First-principles data

Q: What does r2SCAN+rVV10 give for SrPbSe<sub>2</sub> (strontium lead selenide) (R-3m)?
A: The volume is 30 Å³/atom.

Q: What does r2SCAN+rVV10 give for Ba2ScAlTe5 (Cmc21) (at 600 K)?
A: The median phonon group velocity (heat-carrying modes, minimum-κ direction) is 1.1 km s⁻¹ and the κ-weighted median phonon lifetime for transport along the least conductive direction is 11 ps.

Q: What does DFT (r2SCAN) give for La4NS3Cl3 (P63mc)?
A: The distance to the convex hull is 0.0 meV per atom, the cohesive energy E<sub>c</sub> is 5.59 eV atom⁻¹ and the density is 4.71 g/cm³.

Task: estimate the DFT-PBEsol result for intermetallic CaAu<sub>2</sub>Sn<sub>2</sub> (P2<sub>1</sub>/m) (remark: without LO-TO splitting).
Answer: top zone-centre optical mode 174 cm-1